| formula | symmetry | method | hull distance [meV per atom] | crystal binding energy relative to isolated atoms [eV/atom] | density ρ [g/cm^3] | E_form (SOC) [eV/atom] |
|---|---|---|---|---|---|---|
| BaLaAgTeS2 | Cmcm, #63 | r²SCAN+rVV10 | 91 | 4.81 | 5.27 | -1.763 |